{"compound": "FeNF₂", "space_group": "C2/m", "method": "r2SCAN+U+rVV10", "energy above hull [meV/atom]": 99, "density [g/cm³]": 2.79}
{"compound": "UCm₃O₇", "space_group": "Cmcm", "method": "r2SCAN+U", "energy above hull [meV/atom]": 0.0, "density [g/cm³]": 10.8, "net moment [μB per formula unit]": 0.00}
{"compound": "Ca₃PBr₃", "space_group": "P2₁/m", "method": "r2SCAN+rVV10", "energy above hull [meV/atom]": 13, "cohesive energy [eV/atom]": 4.13, "density [g/cm³]": 3.19}
{"compound": "Cs2DyLuS4", "space_group": "P-3m1", "method": "r2SCAN+rVV10", "remark": "4f levels left out", "energy above hull [meV/atom]": 2, "density [g/cm³]": 5.45}